When K₂CaMg₅Sn₄Sb₆O₃₀ [P3] is calculated with r²SCAN+rVV10, the volume of the conventional unit cell (Z = 1) is 595.2 Å³. When Y2MgCu2 [P4/mbm] is calculated with DFT-r2SCAN, the unit cell volume (Z = 2) is 215.7 Å³.